Simulation summary

compound  symmetry  case  method  remark  result
BaSrSb  #129  -  r2SCAN+rVV10  -  logarithmic volume derivative of the magnetic moment 0.08; bulk modulus under hydrostatic loading 28.7 GPa
bixbyite In2O3  Ia-3  C on O's site next to a vacancy of O  HSE06  C_O–v_O(+8) may not be converged; the host may rearrange around C_O–v_O(+8)  metastable trap level E_t − E_v (7+/8+) 0.80 eV; metastable trap depth E_c − E_t (7+/8+) 1.80 eV
TiRhAg2  I4/mmm  at 4.5 GPa  PET-OMat-S (machine-learned potential)  -  min. optical phonon freq. at Γ (imag. as negative) 111.7 cm⁻¹
SnGeSe2  Pmc21  -  r2SCAN+rVV10  -  pressure coefficient of the band gap dE_g/dP -58.3 meV/GPa; calculated volume deformation potential of the band gap a_V 1.65 eV; bulk modulus under hydrostatic loading 28.2 GPa
Tl (0001) coating on BaWO4 (101)  -  -  r2SCAN+rVV10  this method failed a lab check: a work of adhesion's change between two substrates  work of separation W_sep 0.39 J m⁻²; adhesion energy W_ad (capped at twice the metal's surface energy) 0.39 J m⁻²; equilibrium contact angle 99 deg
CrFeH  #51  -  optB88-vdW  -  density of states within about 0.2 eV of the Fermi energy 0.814 states/eV per atom
(1 1 0) Tl2HgBr4 surface  #12  8.4 Å slab  HSEsol  -  calculated energy band gap 3.75 eV
Pnma Sr2Si (100)/Pmc2_1 AlInN2 (010) [wurtzite (10-10)] interface  -  -  r2SCAN+rVV10  -  work of separation W_sep 1.82 J m⁻²; smallest cross-interface atomic separation 2.47 Å; interface dipole (ID) -1.92 eV
Sr2CaAu3Si6  #12  -  r²SCAN  -  min. optical phonon freq. at Γ (imag. as negative) 52.45 cm⁻¹
TaW4Cr  #123  -  r²SCAN  -  volume-normalized absorption cross section of a small nanosphere in water (400–700 nm) 11 μm²/μm³; volume-normalized absorption cross section of a small nanosphere in water (700–1350 nm) 4.0 μm²/μm³
Sr2Pt4CuGe3  #115  -  r²SCAN  -  average volume per atom 19.4 Å³/atom
PrRhC2  Amm2  -  r²SCAN  -  plasma frequency ω_p 2.35 eV; root-mean-square Fermi velocity 4.13 ×10⁵ m/s; ρ_0λ product 38.3 ×10⁻¹⁶ Ω m²; lowest Drude plasma frequency 2.14 eV; max. plasma freq. 2.56 eV; ρλ product along the best axis 31.1 ×10⁻¹⁶ Ω m²